Calculated properties

Formula & Symmetry & Theory & Remark & Total magnetic moment [μB/formula unit] \\
\hline
copper disulfide & Pbcn, no. 60 & r2SCAN & - & 0.00 \\
CoCu₈ & I4/mmm, no. 139 & OFR2 & other calculations of this phase find no net moment & 1.58 \\
Au₇In₈SbSe₁₆ & Pm, no. 6 & HSEsol & - & 0.00 \\
Mg₆N₃I₂Br & P3̄m1, no. 164 & r2SCAN & - & 0.00 \\
In3Se4 & C2/m & r2SCAN+rVV10 & - & 0.00 \\
K₂CdNpO₆ & Fm3̄m, no. 225 & r2SCAN & - & 0.97 \\
BaCaMg₄Bi₄ & P2/m, no. 10 & r2SCAN+rVV10 & - & 0.00 \\
La₂Ir₂Si & C2/c, no. 15 & r2SCAN & - & 0.00 \\
BaPt & P6₃/mmc, no. 194 & r2SCAN+rVV10 & - & 0.00 \\
Co₅Ni₃ & Cmmm, no. 65 & WC & - & 10.20 \\
NaNiMo2O8 & P2/c & r2SCAN & another spin order may be lower & 2.99 \\
1T-silicon ditelluride & P3̄m1, no. 164 & r2SCAN+D4 & - & 0.00 \\
Sr₂Pd₆B & Fm3̄m, no. 225 & r2SCAN & - & 0.00 \\
SrCaNb₂O₆ & Pmn2₁, no. 31 & r2SCAN & - & 0.00 \\
CoPtAg₂Al₄ & P4mm, no. 99 & HSE03 & another spin order may be lower & 1.0 \\
BaAg₃ & Pmma, no. 51 & r2SCAN+rVV10 & - & 0.00 \\